{"compound": "barium lanthanum gallium oxide (BaLaGa₃O₇)", "space_group": "Cmm2, orthorhombic", "method": "r2SCAN", "magnetic moment [μB per formula unit]": 0.00}